Computed values

dibismuth tritelluride (Bi2Te3) (R-3m) by DFT-LDA -> cell volume (hexagonal axes, Z = 3) 487.1 Å³
HgPb2S3 (P-3m1) by DFT-LDA -> unit cell volume 281.3 Å³, number of formula units Z 2
In3Ir2Pd (P4/mmm) by MS0 -> unit-cell volume 100.1 Å³, number of atoms in the cell 6, volume per atom 16.68 Å³
ordered Sn0.875Ge0.125 (I-42m) by AM05 -> unit cell volume (16 atoms) 413.2 Å³